Calculated properties

crystal	space group	system	measured	functional	remark	result
Fe4As3PSe4	P-1, No. 2	P-1-ordered, unlike-pair fraction 50%	-	HSE06	-	D_calc 7.303 g/cm3; average nearest-neighbour interatomic distance 2.309 angstrom; a 6.410 angstrom; unit-cell parameter b 8.180 angstrom; lattice parameter c 8.223 angstrom
WZnSrBaO6	F-43m, No. 216	-	-	r2SCAN	-	D_calc 7.29 g/cm3; signed distance to the hull of all other phases (positive above) 13 meV per atom; cohesion energy 5.73 eV/atom
HgP2	P-3m1, No. 164	-	-	r2SCAN+rVV10	-	D_calc 6.36 g/cm3; cohesion energy 2.57 eV/atom
Sn5Co4Fe	P4/mmm, No. 123	-	-	r2SCAN	doubtful: two programs disagree under PBEsol	D_calc 9.561 g/cm3
Cu2Pd2H	P4/mmm, No. 123	-	-	r2SCAN	-	D_calc 10.13 g/cm3; signed distance to the hull of all other phases (positive above) 19 meV per atom; cohesion energy 3.76 eV/atom; DOS at EF 0.25 per eV per atom
InNaTe2	I4/mcm, No. 140	-	-	r2SCAN	-	D_calc 5.13 g/cm3; signed distance to the hull of all other phases (positive above) 7 meV per atom; cohesion energy 2.75 eV/atom
CrRuAl3	P4mm	-	-	r2SCAN	-	D_calc 5.52 g/cm3; signed distance to the hull of all other phases (positive above) 18 meV per atom; cohesion energy 4.65 eV/atom; DOS at EF 0.16 per eV per atom
fluorite-type PbO2	-	-	PbO2 (P42/mnm): density 9.4 g/cm³ (298 K), cohesive energy 970.7 kJ/mol (298 K)	r2SCAN+rVV10	-	D_calc 10.67 g/cm3; signed distance to the hull of all other phases (positive above) 103 meV per atom; cohesion energy 3.86 eV/atom; DOS at EF 0.12 per eV per atom
PbSrS2O8	P-3m1, No. 164	-	-	HSE06	-	D_calc 4.147 g/cm3; average nearest-neighbour interatomic distance 1.659 angstrom; a 5.359 angstrom; lattice parameter c 7.838 angstrom; average Pb-site bond length (6 nearest neighbors) 2.525 angstrom
MoLiO2	Cmc2_1, No. 36	-	-	r2SCAN+U	-	D_calc 5.06 g/cm3; signed distance to the hull of all other phases (positive above) 21 meV per atom
CdPb15Te16	Im-3m, No. 229	-	-	HSEsol	-	D_calc 8.28 g/cm3; signed distance to the hull of all other phases (positive above) 17 meV per atom
FeZn3O4	Pmc2_1, No. 26	-	-	r2SCAN+U	-	D_calc 5.47 g/cm3; signed distance to the hull of all other phases (positive above) 23 meV per atom
amorphous Hf57Al36Zr7 oxide	-	-	-	r2SCAN+rVV10	a learned potential made the glass	material density 7.28 g/cm3
WY2BaTe6	P-1, No. 2	-	-	r2SCAN	-	D_calc 5.70 g/cm3; signed distance to the hull of all other phases (positive above) 77 meV per atom; cohesion energy 4.44 eV/atom; DOS at EF 0.06 per eV per atom
CdMnFr2BrCl5	Cm, No. 8	-	-	HSE06	-	D_calc 4.401 g/cm3; average nearest-neighbour interatomic distance 2.828 angstrom; a 13.20 angstrom; unit-cell parameter b 7.642 angstrom; lattice parameter c 6.512 angstrom; angle between the a and c axes of the conventional cell 90.22 deg
amorphous Ge18P7Te75	-	-	-	r2SCAN+rVV10	a learned potential made the glass	material density 5.36 g/cm3